Simulation summary

At the DFT-HSE06 level, TiCs2Se3 (#63) (under biaxial strain of -2% in the (010) plane) shows a calculated minimum direct band gap of 1.650 eV, a strain-induced change in total energy of 3.836 meV per atom and a direction-averaged in-plane stress σip (positive for tension) of -0.885 GPa.
At the DFT-PBEsol level, Nb2WMo (Pmmm) shows a V/N of 16.3 Å^3/atom.
At the HSE06 with spin–orbit coupling level, electrons in In2O(PO4) (P-1) shows a thermoelectric power at 900 K and a carrier density of 1e+18 cm⁻³ of -632 μV/K, a thermoelectric power at 900 K and a carrier density of 1e+19 cm⁻³ of -434 μV/K, a thermoelectric power at 900 K and a carrier density of 1e+20 cm⁻³ of -242 μV/K and a thermoelectric power at 900 K and a carrier density of 1e+21 cm⁻³ of -80 μV/K.
At the DFT-HSE06 level, ZnCd6S7 (#160) shows a V/N of 24.7 Å^3/atom.
At the HSE06 with spin–orbit coupling level, GaInAg2Se4 (#82) shows an undoped electrical conductivity over relaxation time along the a axis at 600 K of 4.7e-05 ×10¹⁸ per Ω m s, an undoped electrical conductivity over relaxation time along the a axis at 900 K of 0.0040 ×10¹⁸ per Ω m s, an intrinsic c-axis conductivity normalised by the relaxation time τ at 600 K of 5e-05 ×10¹⁸ per Ω m s and an intrinsic c-axis conductivity normalised by the relaxation time τ at 900 K of 0.0042 ×10¹⁸ per Ω m s.
At the r2SCAN+U level, MnKRbF6 (#216) shows a magnetization M of 0.33 Bohr magnetons per atom.
According to DFT-r2SCAN, Sn2NiMg8 (#71) has a width of the hyperbolic frequency range of 0.00 eV and an average interband ε₂ between 800 and 2500 nm of 31.
According to DFT-r2SCAN, RhMnCaSi2 (#119) has a L* (CIELAB colour) of 76, a CIELAB red-green coordinate a* of -1, a CIE 1976 b* coordinate of 6 and a chroma C* of 6.
According to r2SCAN+rVV10, CdTlAsCl6 (#149) has an effective mass of electrons of 1.30 m₀.
According to r2SCAN, harmonic, dihafnium silicide (#140) (element: Hf) has a r2SCAN frequency of the lowest optical mode at Γ (negative values denote imaginary frequencies) of 111 1/cm, a max. phonon frequency at q = 0 (r2SCAN, without NAC) of 349 1/cm, a lowest r2SCAN vibrational frequency among modes that double the unit cell (negative for an imaginary mode) of 83 1/cm, a most negative vibrational frequency with the r2SCAN meta-GGA (0 if all frequencies are real) of 0 1/cm, a maximum phonon frequency (r2SCAN) of 350 1/cm and an avg. phonon freq. (DFT, r2SCAN) of 192 1/cm.
At the DFT-r2SCAN level, Ga3Rh4Y (#166) shows an imaginary part of the dielectric constant due to interband transitions at 3 eV of 14 and an imaginary part of the dielectric constant due to interband transitions at 5 eV of 7.9.
According to rSCAN, Ca2SrO3 (#164) (external pressure of 4 GPa) has a calculated minimum direct band gap of 4.232 eV.
At the DFT-r2SCAN level, Zr8Cr8ZnAg7S32 (#42) shows a ρ of 4.34 g/cm^3, a formation energy ΔEcp relative to the most competing phases of 22 meV per atom, a cohesive energy of 4.58 eV atom⁻¹ and an electronic density of states at the Fermi level N(EF) of 0.19 per eV per atom.
According to DFT-HSE06, WTaGeSi3 (#99) has an average DOS within approximately ±0.4 eV of the Fermi level of 0.184 states/eV per atom.
At the PET-OMAD-S (machine-learned potential) level, BiIn5Au6 (#155) (uniaxial strain ∥ [1-100]: +1.5%) shows a V/N of 22.5 Å^3/atom.
At the DFT-r2SCAN level, Al8Ga (#139) shows a DOS at EF of 0.37 per eV per atom.
According to HSE06 with spin–orbit coupling, n-type conduction in Cd4MgTe5 (#160) has a thermoelectric power at 300 K and a carrier density of 1e+18 cm⁻³ of -222 μV/K, a thermoelectric power at 300 K and a carrier density of 1e+19 cm⁻³ of -76 μV/K and a thermoelectric power at 300 K and a carrier density of 1e+20 cm⁻³ of -17 μV/K.
According to DFT-HSE06, Sn2Ni3Sr (#194) has a calculated Eg of 0.00 eV.
At the DFT-r2SCAN level, Ta3SiC (#63) shows an energy width of the hyperbolic regime of 0.00 eV, a C* of 4, a L* of 77, a redness (a*) of 4, a b* of 1 and a lowest of the three principal plasma energies of 3.23 eV.
At the DFT-r2SCAN level, NiCo6Ti2Si3 (#164) shows a V/N of 11.3 Å^3/atom.
At the r2SCAN+rVV10 level, C10H6F2N4 (#2) shows a hole effective mass mh* at 6° from [100] of 5.4 m₀, an effective hole mass along a direction 7 degrees from the crystallographic b axis of 14 m₀ and a hole effective mass perpendicular to the ab plane of 28 m₀.
At the r2SCAN with the coupling to phonons level, Sc5Se7 (#12) shows a γ (r2SCAN) of 6.40 mJ/(mol K²).
At the DFT-r2SCAN level, BaCaFeN2 (C2/m) shows a NN Fe–N separation of 1.86 Å, a NN Ca–N separation of 2.40 Å and a NN Ba–N separation of 2.72 Å.
According to DFT-HSE06, In2SnO5 (Pnma) has a calculated Eg of 2.51 eV.